cubic IrPTe [No. 198] by r²SCAN -> B/G ratio 1.48, speed of sound (longitudinal) 5.53 km/s, transverse speed of sound 3.30 km/s, v$_{m}$ 3.65 km/s, θ$_{Debye}$ 410 K, amorphous limit of the lattice thermal conductivity 0.96 W/mK
monoclinic Zn$_{8}$Cu$_{2}$Ru [No. 12] by r²SCAN (remark: metallic, and in good metals electrons carry most of the heat) -> B/G ratio 2.87, speed of sound (longitudinal) 4.66 km/s, transverse speed of sound 2.27 km/s, v$_{m}$ 2.55 km/s, θ$_{Debye}$ 321 K, amorphous limit of the lattice thermal conductivity 0.92 W/mK
tetragonal TiPtO$_{4}$ [No. 109] by r²SCAN -> B/G ratio 2.81, speed of sound (longitudinal) 6.77 km/s, transverse speed of sound 3.33 km/s, v$_{m}$ 3.74 km/s, θ$_{Debye}$ 505 K, amorphous limit of the lattice thermal conductivity 1.5 W/mK
tetragonal Zn$_{4}$Au$_{3}$PdSr$_{2}$ [No. 115] by r²SCAN (remark: metallic, and in good metals electrons carry most of the heat) -> B/G ratio 6.01, speed of sound (longitudinal) 3.21 km/s, transverse speed of sound 1.18 km/s, v$_{m}$ 1.34 km/s, θ$_{Debye}$ 145 K, amorphous limit of the lattice thermal conductivity 0.41 W/mK